Simulation summary

Titanium incorporated on the magnesium sublattice (Ti_Mg) in ordered Mg₀.₁₂₅Zn₀.₈₇₅Se (F4̄3m, no. 216) (optimal growth conditions for forming the defect) was studied in r²SCAN with HSE06 band edges (remark: further charges may be stable), where its formation energy for EF in the middle of the band gap equals 0.65 eV.
Within r²SCAN with HSE06 band edges, Si vacancy in SrSi7N10 (Pc) (site 2a at 0.84 0.4 0.59, in the growth that favours it most) is found to have a formation energy for EF in the middle of the band gap of 5.85 eV.
Within r²SCAN with HSE06 band edges, arsenic incorporated on the silicon sublattice (As_Si) in 3C-silicon carbide (F4̄3m, no. 216) (optimal growth conditions for forming the defect) (remark: further charges may be stable) is found to have a formation energy for EF in the middle of the band gap of 1.17 eV.
Within r²SCAN with HSE06 band edges, As on P's site in BaP8 (P-1) (site 2i at 0.1 0.38 0.67, in the growth that favours it most) is found to have a formation energy for EF in the middle of the band gap of 0.06 eV.
A vacancy on the strontium sublattice (V_Sr) in SrCa₂BiN (P4/mmm, no. 123) (optimal growth conditions for forming the defect) was studied in r²SCAN+rVV10 with HSE06 band edges (remark: further charges may be stable), where its formation energy for EF in the middle of the band gap equals 2.18 eV.
Interstitial H in CuInSeS (Cc) (in the growth that favours it most) was studied in r²SCAN with HSE06 band edges, where its formation energy for EF in the middle of the band gap equals 1.38 eV.
Lithium incorporated on the cadmium sublattice (Li_Cd) in ordered Cd₀.₅Zn₀.₅Se (Cm, no. 8) (Wyckoff site 2a, (x, y, z) = (0, 0, 0), atomic chemical potentials minimizing the defect formation energy) was studied in r²SCAN+rVV10 with HSE06 band edges, where its formation energy for EF in the middle of the band gap equals 0.14 eV.
A vacancy on the nitrogen sublattice (V_N) in ordered Ga₀.₅Al₀.₅N (Pmc2₁, no. 26) (2b (0.5 0.34 0.87), allowed μi giving the lowest defect E_form) was studied in r²SCAN with HSE06 band edges (remark: further charges may be stable), where its formation energy for EF in the middle of the band gap equals 2.33 eV.
Nitrogen incorporated on the sulfur sublattice (N_S) in SbPS₄ (antimony thiophosphate) (P1̄, no. 2) (2i site, fractional coordinates 0.45, 0.08, 0.7, growth regime where this defect forms most readily) was studied in r²SCAN+rVV10 with HSE06 band edges (remark: further charges may be stable), where its formation energy for EF in the middle of the band gap equals 1.62 eV.
N on S's site in Ag3TaS4 (P-43m) (in the growth that favours it most) was studied in r²SCAN+rVV10 with HSE06 band edges (remark: further charges may be stable), where its formation energy for EF in the middle of the band gap equals 2.84 eV.
Within r²SCAN+rVV10 with HSE06 band edges, germanium incorporated on the arsenic sublattice (Ge_As) in Sr₃SnAs₄ (Pnma, no. 62) (8d (0.13, 0.53, 0.96), at the defect's most favourable chemical potentials) is found to have a formation energy for EF in the middle of the band gap of 0.88 eV.
Within r²SCAN with HSE06 band edges, N on O's site in BiNbO4 (P-1) (site 2i at 0.42 0.45 0.23, in the growth that favours it most) is found to have a formation energy for EF in the middle of the band gap of 2.63 eV.